DFT results

crystal & symmetry & system & theory & result \\
\hline
SrSn(001) (Cmcm) on top of RbN3(100) (I4/mcm) & - & - & r2SCAN+rVV10 & shortest distance across 2.58 Å; interface dipole 0.904 eV \\
Al3AuMg & I4mm, No. 107 & - & r²SCAN & shear modulus 36.8 GPa; Young's modulus 95.7 GPa; Poisson ratio 0.30; density 5.36 g/cm³; hydrostatic bulk modulus 79.5 GPa; universal anisotropy index 0.81 \\
CuNi5Si3 & P63/mcm, No. 193 & - & r²SCAN & width of hyperbolic range 0.00 eV; mean interband ε2 from 800 to 2500 nm 20 \\
RhTbSr3O6 & R-3c, No. 167 & calculated at 300 K & r²SCAN & median free path (heat carriers) 28 nm; median speed (heat carriers) 2.9 km/s; median lifetime (heat carriers) 8.3 ps \\